First-principles data

NdYbSe3 in Cmcm by r²SCAN+rVV10 → total magnetization excluding the 4f moments of neodymium 0.00 μB per formula unit